formula  symmetry  method  theoretical excess of the least direct gap over the band gap, by the optimally tuned hybrid [eV]
K2BeZnAs2  #59  an optimally tuned hybrid (PBE-based, with a spin-orbit correction)  0.00
K2PdP2  #63  an optimally tuned hybrid (PBE-based, with a spin-orbit correction)  0.06
SrAlSiN3  #4  an optimally tuned hybrid (PBE-based, with a spin-orbit correction)  0.14
Tl3PS4  #2  an optimally tuned hybrid (PBE-based, with a spin-orbit correction)  0.13
elpasolite Cs2NaYF6  #225  an optimally tuned hybrid (PBE-based, with a spin-orbit correction)  0.00
CaMgCdAs2  P3m1  an optimally tuned hybrid (PBE-based, with a spin-orbit correction)  0.00
α-PbO  -  an optimally tuned hybrid (PBE-based, with a spin-orbit correction)  1.33
ZnWN2  #194  an optimally tuned hybrid (PBE-based, with a spin-orbit correction)  0.98